Calculations on LiTl3Pa2Se6 (C2/m) with r²SCAN+rVV10 yield an E_hull of 42 meV per atom, a cohesive energy E_c of 4.37 eV/atom, a ρ of 7.45 g/cm³ and a SOC-corrected formation energy of -1.114 eV/atom.

Calculations on VHBr4 (C2/c) with r²SCAN+U+rVV10 shifted to the HSE06 gap yield a n(0) of 1.96, a high-frequency relative permittivity of 3.82, a n(589 nm) of 2.09, a birefringence Δn at long wavelengths of 0.125, an optical birefringence at 589 nm of 0.212 and a photon energy at which the direct absorption coefficient reaches 1 μm⁻¹ of 2.43 eV.

With DFT (r2SCAN), we obtain for Y3Mg2Pd4 (C2/m) a calculated energy gap of 0.0 eV.

Calculations on the (101) facet of NaBeP (P4/nmm) (13.0 Å thin film) with PBEsol+D3(BJ) yield a calculated lowest direct bandgap of 0.662 eV.

Calculations on Ga4SnSb2Te (Fmm2) (+2.4% biaxial strain parallel to (001)) with MACE-MPA-0 (machine-learned potential) yield an atomic volume of 31 A^3/atom.

Calculations on the Ge–InxGa1−xAs (x = 0.3125) heterointerface, (110) orientation, at the in-plane lattice constant of Ge with HSE06+SOC (remark: this method failed a lab check: barrier for electrons) yield a conduction band offset E_c(In0.3125Ga0.6875As) − E_c(Ge) of -0.206 eV.

Calculations on Ti2Fe2Zn (Immm) with DFT (r2SCAN) yield a magnetic moment of 0.3 μB/atom.

With vdW-DF-cx, we obtain for AgIn5 (Cmmm) (+1.6% biaxial strain parallel to (100)) a calculated energy gap of 0.0 eV.

Calculations on Ta3W2Nb (Cmmm) with BEEF-vdW (remark: doubtful: it includes the strain energy of another functional's geometry) yield a formation energy per atom of 0.0 eV/atom.

With Eliashberg theory (on r²SCAN's linear response, with PBEsol's spin-orbit correction), we obtain for W7N (Amm2) (spin-orbit: if heavy) a clean-limit coherence length (r2SCAN, with any SOC correction) of 232 nm, a Fermi-surface variation of the superconducting energy gap Δ of 133 % and a λ⟨ω²⟩ (r2SCAN, with any SOC correction) of 377 meV².

Calculations on Zr2V3Cr (R-3m) with MACE-MPA-0 (machine-learned potential) (remark: doubtful: it relaxed to a cell whose proportions differ from the given one's by over 8%) yield a formation energy per atom of 0.0 eV/atom.

With DFT (r2SCAN), we obtain for lacroixite (NaAl(PO4)F) (temp. 300 K) a median free path of the heat carriers of 8.9 nm, a median v_g of heat-carrying phonons of 3.7 km/s and a median lifetime of the phonons responsible for heat conduction of 2.6 ps.

With DFT (LDA), we obtain for Fe9Co2Ni (P4/mmm) an orbital magnetic moment μ_L of the most magnetic species of 0.053 Bohr magnetons, a Voigt-Reuss-Hill Poisson ratio ν_VRH of 0.310, a polycrystalline P-wave velocity of 6.409 km/s, a S-wave velocity of the polycrystalline material of 3.363 km/s and a Θ_D (elastic) of 510.4 K.

With PBEsol+D3(BJ)+U, we obtain for Au4Sn2Se3STe2 (P1) a calculated lowest direct bandgap of 0.567 eV.

With DFT (r2SCAN), we obtain for Y2Ir5B2 (R-3m) a bulk elastic modulus of 231 GPa.

Calculations on LiAg3Cl6 (Cmmm) with DFT (r2SCAN) yield a reflectance at 450 nm of 11 %, a reflectance at 550 nm of 12 %, a reflectance at 633 nm of 20 % and a reflectance at 650 nm of 20 %.